Simulation summary

compound	space group	observed	method	remark	result
N2O6Sr	#205	electronic permittivity = 2.46, refractive index = 1.5878 (cubic, at 589 nm)	r2SCAN	-	clamped-ion dielectric permittivity ε(∞) 2.47; ionic dielectric constant 3.16; index of refraction (n) 1.57; optical birefringence 0.000; below-gap reflectance 0.050; electronic polarizability αe 9.21 Å³ per formula unit
AsTeS2	P1	-	r2SCAN and r2SCAN+rVV10	-	clamped-ion dielectric permittivity ε(∞) 7.81; ionic dielectric constant 1.62; index of refraction (n) 2.79; optical birefringence 0.762; below-gap reflectance 0.224; electronic polarizability αe 19.3 Å³ per formula unit
Ba2LaSbO6	R-3	-	r2SCAN	-	clamped-ion dielectric permittivity ε(∞) 4.01; ionic dielectric constant 18.4; index of refraction (n) 2.00; optical birefringence 0.021; below-gap reflectance 0.112; electronic polarizability αe 19.3 Å³ per formula unit
F3O2V2	#2	-	r2SCAN+U and HSE06	-	clamped-ion dielectric permittivity ε(∞) 4.30; ionic dielectric constant 9.14; index of refraction (n) 2.07; optical birefringence 0.377; below-gap reflectance 0.122; electronic polarizability αe 9.45 Å³ per formula unit
CrNbO4	C2/m	-	HSE06	-	clamped-ion dielectric permittivity ε(∞) 4.53; index of refraction (n) 2.13; optical birefringence 0.088; below-gap reflectance 0.130; electronic polarizability αe 9.69 Å³ per formula unit
BaClNO3	#62	-	r2SCAN	-	clamped-ion dielectric permittivity ε(∞) 2.93; ionic dielectric constant 5.77; index of refraction (n) 1.71; optical birefringence 0.144; below-gap reflectance 0.069; electronic polarizability αe 9.26 Å³ per formula unit
Tl2Sr(SeO4)2	R-3m	-	r2SCAN	has imaginary modes	clamped-ion dielectric permittivity ε(∞) 3.50; index of refraction (n) 1.87; optical birefringence 0.036; below-gap reflectance 0.092; electronic polarizability αe 23.1 Å³ per formula unit; highest polar LO phonon frequency 918 cm^-1
beta-BiKSe2	-	-	HSE06	-	clamped-ion dielectric permittivity ε(∞) 8.12; index of refraction (n) 2.85; optical birefringence 0.899; below-gap reflectance 0.231; electronic polarizability αe 20.1 Å³ per formula unit